First-principles data

Crystal  Space group  Theory  Elastic stiffness constant C46 [GPa]
monoclinic Ba2ZnO3  C2/c  r2SCAN  -1.8